Calculated properties

(100)-oriented Y$_2$InSi$_2$ surface in #127
functional: DFT (r2SCAN)
surface energy: 1.02 J m⁻²

InGeSe in #166, substitutional nitrogen on the selenium site, Δμ at the growth limit of lowest defect ΔH$_f$
functional: r²SCAN+rVV10 with HSE06 band edges
defect formation energy of the 0 charge state for E$_F$ at the valence band edge: 2.44 eV
defect formation energy of the -1 charge state for E$_F$ at the valence band edge: 2.46 eV

Cu2ZnSnTe2Se2 in Fmm2
functional: r²SCAN+rVV10
elastic constant C$_{44}$: 33.6 GPa
elastic constant C$_{55}$: 33.6 GPa
elastic constant C$_{66}$: 14.9 GPa

FrCuThTe3 in Cmcm
functional: r²SCAN+rVV10
electric field gradient (EFG) V$_{zz}$ at thorium nuclei: -2.47 ×10²¹ V/m²
electric field gradient asymmetry η at the thorium nucleus: 0.44
modulus of the thorium nuclear quadrupole coupling e²Qq/h: 186 MHz
highest pure quadrupole resonance frequency of thorium: 53.8 MHz

(113)-oriented Ta$_4$Mn$_5$CoAl$_2$ surface in #115
functional: DFT (r2SCAN)
work function Φ: 4.60 eV

C12H8CuN2O4 in C2/c
functional: hybrid DFT (HSE06)
maximum absolute site-projected moment within Cu spheres: 0.71 μB

Sr$_3$Ge$_4$ in #71
functional: DFT (r2SCAN)
optical absorption per unit volume of a small spherical particle in water between 400 and 700 nm: 10 μm²/μm³
optical absorption per unit volume of a small spherical particle in water between 700 and 1350 nm: 12 μm²/μm³

Y3Mg3IrPd2 in P-62m
functional: DFT (r2SCAN)
density of states at the Fermi energy: 0.60 per eV per atom

Ba4BiP2 in I-42d
functional: r²SCAN+rVV10
electric field gradient (EFG) V$_{zz}$ at barium nuclei: -7.21 ×10²¹ V/m²
electric field gradient asymmetry η at the barium nucleus: 0.73
modulus of the barium nuclear quadrupole coupling e²Qq/h: 41.1 MHz
highest pure quadrupole resonance frequency of barium: 22.3 MHz
electric field gradient (EFG) V$_{zz}$ at bismuth nuclei: 1.03 ×10²¹ V/m²
electric field gradient asymmetry η at the bismuth nucleus: 0.00

La$_6$GeSb$_2$ in #38
functional: r²SCAN+rVV10
remark: metallic, and in good metals electrons carry most of the heat
bulk/shear modulus ratio: 1.90
speed of longitudinal sound waves: 3.60 km s⁻¹
v$_t$: 2.00 km s⁻¹
average acoustic velocity: 2.23 km s⁻¹
Debye temperature: 209 K
κ$_{min}$: 0.42 W/m·K

Y$_2$AcSe$_4$ in #63
functional: DFT (r2SCAN)
ρ: 6.11 g/cm³
signed distance to the hull of all other phases (positive above): 11 meV per atom
E$_{coh}$ per atom: 5.36 eV atom⁻¹
N(E$_F$): 0.29 per eV per atom

SnZnSSe in #10
functional: LAK
remark: doubtful: it includes the strain energy of another functional's geometry
ΔH$_f$: -0.38 eV atom⁻¹

KMnBr2Cl in P4/mmm
functional: r²SCAN+U+rVV10
E$_{hull}$: 48 meV per atom
ρ: 3.40 g/cm³

Sr$_2$ScPt$_3$Ge$_4$ in #115
functional: DFT (r2SCAN)
calculated band gap including spin-orbit coupling: 0.00 eV

Zn (0001)/BeAl$_2$O$_4$ (100) interface
functional: r²SCAN+rVV10
remark: this method failed a lab check: a work of adhesion's change between two substrates
work of separation W$_{sep}$: 1.15 J m⁻²
work of adhesion (capped at twice the metal surface energy): 1.15 J m⁻²
contact angle θ: 4.95 °

Nb$_2$O$_2$(SO$_4$)$_3$ in #33, substitutional chlorine on the oxygen site, under growth conditions most conducive to the defect, on the 4a site at (0.12, 0.65, 0.23)
functional: r²SCAN with HSE06 band edges
remark: further charges may be stable
defect formation energy of the +1 charge state for E$_F$ at the valence band edge: -2.11 eV
defect formation energy of the 0 charge state for E$_F$ at the valence band edge: 1.36 eV